DFT results

compound, space group, case, theory, result
Zr2CuAl2, "C2/m, no. 12", -, DFT-r2SCAN, bulk modulus 120 GPa
CdZnTe2(100) [zincblende (110)] on Sr2PdO3(001), -, -, r²SCAN+rVV10 with HSE06 band edges, valence offset (film less substrate) 0.455 eV; conduction offset (film less substrate) -0.0459 eV
WOBr3, C2/m, +2% uniaxial strain along [100], OFR2, density of states within about 0.2 eV of the Fermi level 0.942 states/eV per atom
CaPd3Ge, "P4mm, no. 99", -, DFT-r2SCAN, nearest neighbours (Pd–Ge) 2.36 Å; nearest neighbours (Ca–Pd) 3.01 Å